Computed values

r2SCAN meta-GGA predicts that Sn4N5 (C2/m) has a cell volume V (18 atoms) of 245.8 Å³ and a volume per atom of 13.66 Å³.
SOGGA gives AgRhS2 (R3m) a conventional cell volume (hexagonal axes, Z = 3) of 207.7 Å³.
PBE+D3(BJ) gives CdZnSe2 (P3m1) a cell volume of 103.1 Å³ and a number of formula units Z of 1.
r2SCAN meta-GGA gives Y2Os3Ge5 (C2/c) a unit cell volume (40 atoms) of 714.8 Å³.
r2SCAN meta-GGA gives Mg6Se5S (C2/m) a volume of the unit cell of 477.6 Å³ and a number of formula units Z of 2.
r2SCAN meta-GGA predicts that L12 ScPt3 has a cell volume of 62.92 Å³ and a number of formula units Z of 1.
N12 predicts that SnO2 (tin(IV) oxide) (Ima2) has a unit cell volume (24 atoms) of 663.3 Å³.
PET-MAD-S 1.6 (machine-learned potential) predicts that Li2ZnSiSe4 (I-4) has a unit cell volume of 363.5 Å³ and a number of atoms in the cell of 16.
HSE03 gives LaAgSi (I4_1md) a unit cell volume of 286.6 Å³ and a number of atoms in the cell of 12.
DFT (PBEsol) gives γ-nickel a cell volume of 41.55 Å³ and a number of atoms in the cell of 4.
r2SCAN+rVV10 predicts that Ta3NbMo2 (P4/mmm) has a cell volume of 101.8 Å³, a number of formula units Z of 1 and a volume per atom of 16.96 Å³.
DFT (PBEsol) predicts that La2CN2O2 (P-3m1) has a volume of the unit cell of 113.7 Å³ and a number of atoms in the cell of 7.
r2SCAN meta-GGA predicts that W3Al2Si4 (C2) has a volume of the unit cell (18 atoms) of 250.0 Å³.
r2SCAN meta-GGA predicts that KHg2GaSe4 (I-4) has a unit cell volume (Z = 2) of 488.6 Å³.
PBE+D3(BJ) predicts that VMoS2Se2 (P3m1) has a volume of the conventional unit cell (Z = 1) of 108.5 Å³.
r2SCAN+rVV10 gives Mg2PtBe (P6_3/mmc) a unit-cell volume (8 atoms) of 127.7 Å³.
r2SCAN+rVV10 predicts that SrPb4Se5 (I4/m) has a unit cell volume of 585.8 Å³ and a number of formula units Z of 2.
r2SCAN+rVV10 predicts that In2SiS5 (P-1) has a volume of the conventional unit cell of 745.9 Å³ and a number of formula units Z of 4.
SevenNet-0 (machine-learned potential) predicts that Si2Ge3C (Cm) (remark: doubtful: it relaxed to a cell whose proportions differ from the given one's by over 8%) has a unit cell volume (Z = 2) of 206.2 Å³.
PET-OMat-S (machine-learned potential) predicts that Ba2HgAsBi (Cmc2_1) has a volume of the conventional unit cell (Z = 4) of 739.6 Å³ and a volume per atom of 36.98 Å³.
PET-OMAD-S (machine-learned potential) gives Na2Ca2AsP (P-4m2) a cell volume V of 157.0 Å³ and a number of atoms in the cell of 6.
r2SCAN meta-GGA gives Sc4Ir3Pd (P4/mmm) a cell volume (8 atoms) of 135.2 Å³.
r2SCAN meta-GGA gives BaGe2As2 (P4_2mc) a volume of the unit cell (Z = 4) of 537.8 Å³ and a volume per atom of 26.89 Å³.
PET-MAD-S 1.6 (machine-learned potential) gives Ti2IrRh3Sn2 (C222) a cell volume V of 250.3 Å³, a number of formula units Z of 2 and a volume per atom of 15.64 Å³.